Computed values

- Rb2HfCl4Br2 (I4/mmm): HSE06+BSE binding energy E_bind of the lowest momentum-direct exciton 1.676 eV, energy of the first bright exciton 3.533 eV, n at 589 nm including e–h interaction 1.906
- monoclinic InTaO4, +1% biaxial strain parallel to (001): HSE06+BSE binding energy E_bind of the lowest momentum-direct exciton 0.514 eV, energy of the first bright exciton 4.984 eV, n at 589 nm including e–h interaction 2.232
- Mg2H2O3 (P-3m1), uniaxial ε_[11-20] = -3%, ε_⊥ = 0: HSE06+BSE binding energy E_bind of the lowest momentum-direct exciton 0.624 eV, energy of the first bright exciton 5.342 eV, n at 589 nm including e–h interaction 1.704
- La2ScAlO6 (R-3): HSE06+BSE (remark: doubtful) binding energy E_bind of the lowest momentum-direct exciton 0.671 eV, energy of the first bright exciton 5.388 eV, n at 589 nm including e–h interaction 2.118
- C4H6N4O3Se2 (P-1), -2.4% biaxial strain parallel to (100): HSE06+BSE binding energy E_bind of the lowest momentum-direct exciton 1.591 eV, energy of the first bright exciton 3.329 eV, n at 589 nm including e–h interaction 1.999
- CsBrF2 (Pnnm), at 6 GPa: HSE06+BSE binding energy E_bind of the lowest momentum-direct exciton 2.895 eV, energy of the first bright exciton 3.845 eV
- Li2GaO2F (P-3m1), on the lattice of Li2AlO2F: HSE06+BSE binding energy E_bind of the lowest momentum-direct exciton 0.822 eV, n at 589 nm including e–h interaction 1.792
- GaVO4 (Cmcm): HSE06+BSE binding energy E_bind of the lowest momentum-direct exciton 1.127 eV, energy of the first bright exciton 3.702 eV, n at 589 nm including e–h interaction 2.148
- Cs2TlCl3 (Immm): HSE06+BSE binding energy E_bind of the lowest momentum-direct exciton 1.276 eV, energy of the first bright exciton 3.849 eV, n at 589 nm including e–h interaction 1.925
- CuAlS2 (P4_2/m): HSE06+BSE binding energy E_bind of the lowest momentum-direct exciton 0.739 eV, n at 589 nm including e–h interaction 2.228 [experiment: CuAlS2 (I-42d): exciton binding energy 0.032 eV (single crystal, A exciton, exciton reflectivity); CuAlS2 (chalcopyrite, I-42d): refractive index 2.4]
- RbCN (Pmmn), keeping the KCN lattice: HSE06+BSE binding energy E_bind of the lowest momentum-direct exciton 3.058 eV, energy of the first bright exciton 3.897 eV, n at 589 nm including e–h interaction 1.611
- NaHSe (P4/nmm): HSE06+BSE binding energy E_bind of the lowest momentum-direct exciton 0.780 eV, energy of the first bright exciton 2.693 eV, energy at which optical absorption first reaches 10 per micrometre 2.592 eV, reflectance at 589 nm 13.96 %, n(589 nm) 2.193
- Ca2PbBr6 (C2/m): HSE06+BSE binding energy E_bind of the lowest momentum-direct exciton 0.640 eV, energy of the first bright exciton 3.724 eV, n at 589 nm including e–h interaction 2.175
- BaSiP2O8 (C2/m): HSE06+BSE binding energy E_bind of the lowest momentum-direct exciton 0.796 eV, n at 589 nm including e–h interaction 1.717
- Li4Cl3Br (Pm-3m): HSE06+BSE binding energy E_bind of the lowest momentum-direct exciton 0.732 eV, energy of the first bright exciton 6.593 eV, n at 589 nm including e–h interaction 1.921
- pyrochlore Sc2Si2O7, at 2 gigapascals: HSE06+BSE binding energy E_bind of the lowest momentum-direct exciton 0.797 eV, energy of the first bright exciton 5.132 eV, n at 589 nm including e–h interaction 2.064 [experiment: Sc2Si2O7 (thortveitite, C2/m) at ambient pressure: refractive index 1.809 (single crystal, at 589 nm, greatest principal value)]
- POI3 (Pmn2_1), +1.5% [001] uniaxial strain: HSE06+BSE binding energy E_bind of the lowest momentum-direct exciton 1.686 eV, energy of the first bright exciton 2.356 eV
- Ca2AuO2Cl (R-3m), +1% biaxial strain parallel to (0001): HSE06+BSE binding energy E_bind of the lowest momentum-direct exciton 0.726 eV, energy of the first bright exciton 3.405 eV, n at 589 nm including e–h interaction 2.200
- CaTiF6 (Fm-3m), (001) in-plane biaxial strain of +2%, no out-of-plane cell relaxation: HSE06+BSE binding energy E_bind of the lowest momentum-direct exciton 3.824 eV, energy of the first bright exciton 4.344 eV, n at 589 nm including e–h interaction 1.555
- CaCN2 (P6_3/mmc): HSE06+BSE binding energy E_bind of the lowest momentum-direct exciton 0.575 eV, n at 589 nm including e–h interaction 1.936
- FeOCl-type HfNCl: HSE06+BSE binding energy E_bind of the lowest momentum-direct exciton 0.434 eV, energy of the first bright exciton 2.827 eV, n at 589 nm including e–h interaction 2.380
- delafossite CuAlO2 (R-3m), -0.8% uniaxial strain along [11-20]: HSE06+BSE binding energy E_bind of the lowest momentum-direct exciton 0.539 eV, energy of the first bright exciton 3.577 eV, n at 589 nm including e–h interaction 2.474
- Rb2LiAsF6 (Fm-3m), -2.4% [001] uniaxial strain: HSE06+BSE binding energy E_bind of the lowest momentum-direct exciton 1.573 eV, energy of the first bright exciton 4.697 eV, n at 589 nm including e–h interaction 1.685
- ZnBi2O4 (C2/m): HSE06+BSE binding energy E_bind of the lowest momentum-direct exciton 0.346 eV, n at 589 nm including e–h interaction 2.493